formula & space group & case & method & result \\
\hline
VWCrMn & F-43m & - & r2SCAN & interband ε2 at 0.5 eV 41; interband ε2 at 0.75 eV 25; interband ε2 at 1 eV 29; interband ε2 at 1.25 eV 31; interband ε2 at 1.5 eV 28; interband ε2 at 2 eV 36 \\
spinel magnesium scandium sulfide & - & Mg-site Al & HSE06 & (0/1+) level relative to the valence band maximum 2.59 eV; (0/1+) level's depth below the conduction band minimum 0.04 eV \\
rhombohedral Sb4 Te3 & #166 & - & HSE06 with spin-orbit coupling & HSE06 band gap including spin–orbit coupling 0.00 eV; signed inversion gap at the HSE06 level (positive if normal, negative if inverted) -0.19 eV \\
monoclinic Ba1 Hf2 O7 Zr1 & #5 & - & PBEsol & mean atomic volume 13.1 Å3/atom \\
triclinic F4 Sn1 Zn1 & #2 & - & r2SCAN & B/G 1.27; speed of sound (longitudinal) 3.72 km/s; transverse wave speed cT 2.30 km/s; Debye-averaged speed of sound 2.54 km/s; Debye temperature θD 317 K; κph,min 0.81 W/(m K) \\
tetragonal Ag5 Ba1 La4 & #123 & - & r2SCAN & bare plasma frequency ωpl 3.95 eV; RMS Fermi velocity 4.70 ×10⁵ m/s; interconnect figure of merit ρλ 15.3 ×10⁻¹⁶ Ω m²; lowest plasma frequency ωp 2.93 eV; maximum plasma frequency 4.38 eV; figure of merit ρλ along the optimal transport axis 12.5 ×10⁻¹⁶ Ω m² \\
Sc2Ru3Sn5 & I-43m & - & r2SCAN & bare plasma frequency ωpl 2.58 eV; RMS Fermi velocity 3.41 ×10⁵ m/s; interconnect figure of merit ρλ 26.8 ×10⁻¹⁶ Ω m² \\
rhombohedral Ba2 Ni1 Pd1 & #160 & - & r2SCAN+rVV10 & total magnetic moment per atom 0.04 μB per atom \\
monoclinic Cl6 Sn1 V2 & #12 & - & r2SCAN+U+rVV10 & conduction-band mass along the layers 1.8 m₀; electron DOS effective mass 6.3 m₀; conduction band effective density of states Nc at room temperature 4e+20 per cm³; energy offset of the next same-spin conduction band 0.66 eV; hole mass 5.9 m₀; hole eff. mass (in-plane) 4.7 m₀ \\
hexagonal Au2 La3 Mg3 Pd1 & #189 & (10-10) surface plane, film 20.1 angstroms in thickness & r2SCAN+SOC & density of electronic states g(E) within roughly 0.2 eV on either side of the Fermi level 0.823 states/eV per atom \\
triclinic Cl10 Ir1 Y6 & #2 & - & r2SCAN+rVV10 & Fermi-level DOS including spin-orbit effects 0.12 per eV per atom; cohesive energy per atom with spin-orbit coupling (SOC) 4.95 eV atom⁻¹ \\
hexagonal Al1 Mo1 Ti1 & #194 & - & PET-MAD-S 1.6 (machine-learned potential) & min. optical phonon freq. at Γ (imag. as negative) 68.71 1/cm \\